Simulation summary

monoclinic Ti<sub>2</sub>VMoN<sub>4</sub> in No. 8; GFN1-xTB (tight binding); volume of the unit cell: 135.9 Å³; number of formula units Z: 2
In4AlPN4 in Imm2; PET-MAD-S 1.6 (machine-learned potential); unit cell volume (Z = 2): 323.6 Å³
rhombohedral Ti<sub>3</sub>MoC<sub>3</sub>N in No. 160; PBEsol; cell volume (hexagonal axes, 24 atoms): 234.8 Å³
IrCo6Ni5 in Cmmm; PBEsol; unit cell volume: 258.5 Å³; number of formula units Z: 2
tetragonal Ba<sub>2</sub>SrLa<sub>3</sub>Ca<sub>6</sub> in No. 107; PBEsol; unit cell volume: 1020 Å³; number of formula units Z: 2
Zn5C2Te in P-62m; PBE; unit cell volume (8 atoms): 136.7 Å³
orthorhombic YSc<sub>2</sub>Hf<sub>3</sub>Ir<sub>6</sub> in No. 71; r²SCAN+SOC; cell volume V: 419.5 Å³; number of atoms in the cell: 24
hexagonal LiRh in No. 187; r²SCAN+rVV10; volume of the conventional unit cell: 26.03 Å³; number of atoms in the cell: 2; volume per atom: 13.01 Å³
trigonal GeSe<sub>2</sub> in No. 164; r²SCAN+rVV10; cell volume V (Z = 1): 69.03 Å³
monoclinic Zr<sub>6</sub>ScGa<sub>2</sub>C<sub>3</sub> in No. 12; HISS; unit cell volume (Z = 2): 416.4 Å³
hexagonal LaZnSi in No. 187; PBEsol; volume of the unit cell: 65.31 Å³; number of formula units Z: 1
monoclinic Al<sub>8</sub>C<sub>3</sub>Sn<sub>3</sub> in No. 12; PET-OMat-S (machine-learned potential); cell volume (Z = 2): 503.4 Å³
Cu2CdGeSe3S in Cm; r²SCAN+rVV10; unit-cell volume: 350.2 Å³; number of formula units Z: 2
orthorhombic Ca<sub>2</sub>CdS<sub>3</sub> in No. 43; r²SCAN; unit cell volume: 2789 Å³; number of atoms in the cell: 96
cubic TeO<sub>2</sub> in No. 206; r²SCAN; volume of the conventional unit cell: 1537 Å³; number of atoms in the cell: 96
orthorhombic Zn<sub>3</sub>Se<sub>2</sub>Te in No. 21; PBEsol; unit cell volume: 261.7 Å³; number of formula units Z: 2
cubic Cu<sub>3</sub>Ti in No. 225; PET-OMat-S (machine-learned potential); unit cell volume (16 atoms): 207.4 Å³; volume per atom: 12.96 Å³
rhombohedral Bi<sub>3</sub>In<sub>3</sub>S<sub>8</sub> in No. 166; r²SCAN+rVV10; unit cell volume (hexagonal axes, 42 atoms): 1112 Å³; volume per atom: 26.47 Å³
TiO2 in I4/m; PBEsol; volume of the unit cell: 818.6 Å³; number of formula units Z: 24
tetragonal Fe<sub>6</sub>PtPd in No. 123; PBEsol; cell volume: 99.13 Å³; number of atoms in the cell: 8; volume per atom: 12.39 Å³
tetragonal GdAg<sub>2</sub> in No. 139; r²SCAN; unit cell volume: 130.5 Å³; number of atoms in the cell: 6
CrIBr2 in C2/m; r²SCAN+rVV10; volume of the conventional unit cell: 466.4 Å³; number of formula units Z: 4; volume per atom: 29.15 Å³
orthorhombic MnSnVO<sub>6</sub> in No. 29; r²SCAN+U+rVV10; unit-cell volume (72 atoms): 754.6 Å³; volume per atom: 10.48 Å³
monoclinic Y<sub>3</sub>IrO<sub>6</sub> in No. 14; HSE06; volume of the unit cell: 252.6 Å³; number of formula units Z: 2
tetragonal Cs<sub>2</sub>CuInBr<sub>6</sub> in No. 123; PBEsol; volume of the unit cell: 309.4 Å³; number of formula units Z: 1
cubic RuZn<sub>6</sub> in No. 225; TM; unit cell volume (28 atoms): 412.3 Å³; volume per atom: 14.73 Å³
cubic SiCl<sub>4</sub> in No. 217; vdW-DF-cx; unit cell volume: 342.6 Å³; number of formula units Z: 2
orthorhombic Co<sub>3</sub>Al<sub>2</sub>B<sub>2</sub> in No. 65; HSE06; cell volume V: 132.4 Å³; number of atoms in the cell: 14
orthorhombic Co<sub>5</sub>Ag<sub>3</sub> in No. 65; PBEsol; cell volume V: 204.4 Å³; number of atoms in the cell: 16
orthorhombic GaAl<sub>3</sub>O<sub>6</sub> in No. 51; HSE06; volume of the unit cell (80 atoms): 768.8 Å³
tetragonal TlPbI<sub>3</sub> in No. 140; PBEsol; unit cell volume: 878.7 Å³; number of atoms in the cell: 20
orthorhombic CuCrSnSe<sub>4</sub> in No. 74; PBEsol; conventional cell volume: 600.8 Å³; number of atoms in the cell: 28